First-principles data

Formula & Space group & Method & Electronic part of the relative permittivity (ε$_{el}$) \\
\hline
triclinic As$_2$O$_{11}$Te$_3$ & P$\bar{1}$, triclinic & r²SCAN & 3.92 \\